Computed values

We ran r²SCAN on TiRuGe (space group Ima2) and found that its average volume per atom is 15 Å^3/atom.

We ran r²SCAN on Sr2RhGa6 (space group P-3m1) and found that its resistivity × MFP, worst axis is 19.4 ×10⁻¹⁶ Ω m².

When K2Rh3S4 (space group Fmmm) is calculated with r²SCAN shifted to the HSE06 gap, the static refractive index n(0) is 2.69, the electronic dielectric constant is 7.21, the 589 nm refractive index is 3.06, the long-wavelength refractive-index anisotropy is 0.327, the birefringence at 589 nm is 0.750 and the lowest photon energy with direct absorption coefficient α_dir ≥ 1 μm⁻¹ is 1.77 eV.

We ran r²SCAN on Rh5PdPt6 (space group Immm) and found that its local magnetic moment on Pd is 0.26 μB.